AlB2-type CrB₂ / MACE-MPA-0 (a learned potential that was trained on PBE), at its own relaxed structure and not DFT's / unit-cell volume (3 atoms) 22.56 Å³
Sn3VS7Te [P3m1] / r2SCAN+D3(BJ) / unit-cell volume (12 atoms) 275.2 Å³
FePtNi₆ [P4/mmm] / GGA-PBEsol / unit-cell volume (8 atoms) 89.10 Å³
RhCu₂ [P-3m1] / GGA-PBEsol / unit-cell volume 36.78 Å³ / number of formula units Z 1
Sn7Si [P-43m] / GGA-PBE / unit-cell volume 275.9 Å³ / number of atoms in the cell 8
Mg₂TiO₄ [C2/m] / PET-OMat-S+D3(BJ) (machine-learned potential) / unit-cell volume 163.6 Å³ / number of atoms in the cell 14
pyrite FeS₂ / r²SCAN / unit-cell volume 157.8 Å³ / number of atoms in the cell 12
NiCuAl [P3m1] / EAM (force field) (remark: doubtful: it relaxed to a cell whose proportions differ from the given one's by over 8%) / unit-cell volume (Z = 1) 39.30 Å³
HfNbRu2N4 [P3m1] / r²SCAN / unit-cell volume (Z = 1) 100.4 Å³
KLuS2 [R-3m] / GGA-PBEsol / unit-cell volume (hexagonal axes) 288.1 Å³ / number of atoms in the cell 12
Ti₅Ru₄Au [P4/mmm] / r²SCAN / unit-cell volume 149.6 Å³ / number of atoms in the cell 10
Pd₂PtGe [Fmmm] / r²SCAN / unit-cell volume 481.3 Å³ / number of formula units Z 8
NiC₆Bi₂ [R-3m] / r2SCAN+rVV10 / unit-cell volume (hexagonal axes, 27 atoms) 427.4 Å³ / volume per atom 15.83 Å³
HfRhSn [Pnma] / PET-OMAD-S (machine-learned potential) / unit-cell volume (12 atoms) 224.8 Å³
Mg4SnSiO8 [P3m1] / MACE-MPA-0+D3(BJ) (machine-learned potential) / unit-cell volume 159.5 Å³ / number of formula units Z 1 / volume per atom 11.39 Å³
Fe₅Pt₂Pd₂Ni [P4mm] / EAM (force field) / unit-cell volume 126.9 Å³ / number of atoms in the cell 10 / volume per atom 12.69 Å³
La₆Cu₇GaO₁₄ [R-3] / r2SCANh / unit-cell volume (hexagonal axes) 1414 Å³ / number of formula units Z 3
ordered Sc₀.₇₅Al₀.₂₅N [Pm-3m] / GGA-PBE / unit-cell volume (8 atoms) 87.31 Å³
K₂CoMo₃O₁₁ [C2/c] / r2SCAN+U / unit-cell volume (Z = 4) 827.6 Å³ / volume per atom 12.17 Å³
CaYPt2Ga [Imm2] / MACE-MPA-0 (machine-learned potential) / unit-cell volume 212.5 Å³ / number of atoms in the cell 10
NaCaPbNbO₆ [F-43m] / HSE / unit-cell volume (Z = 4) 533.8 Å³
Au₄MnTe₄ [I-42m] / HSE / unit-cell volume (Z = 2) 499.2 Å³
PtAuSn₂ [P-3m1] / PET-OMat-S (machine-learned potential) / unit-cell volume 88.74 Å³ / number of formula units Z 1
CsN3 [R-3m] / SG4 / unit-cell volume (hexagonal axes) 333.3 Å³ / number of formula units Z 3
ZrPdGe₄ [P2/m] / PET-OMat-S (machine-learned potential) / unit-cell volume 114.6 Å³ / number of formula units Z 1
SiC [P-4m2] / PET-OMAD-S (machine-learned potential) / unit-cell volume 84.99 Å³ / number of formula units Z 4
CrB-type PrNi / AM05 / unit-cell volume 170.9 Å³ / number of formula units Z 4
Na₂BaSiTe₄ [I-42m] / PET-OMAD-S+D3(BJ) (machine-learned potential) / unit-cell volume 509.4 Å³ / number of atoms in the cell 16 / volume per atom 31.84 Å³
CdTiGa2 [P4/mmm] / rev-vdW-DF2 / unit-cell volume (4 atoms) 67.32 Å³
C₁₀H₁₆O [P2₁] / r2SCAN+rVV10 / unit-cell volume 413.6 Å³ / number of atoms in the cell 54
CdSnH₃F₃ [Pmmm] / GGA-PBE / unit-cell volume 141.7 Å³ / number of formula units Z 1
TiCl2F [P42/mmc] / r2SCAN+rVV10 / unit-cell volume 161.9 Å³ / number of formula units Z 2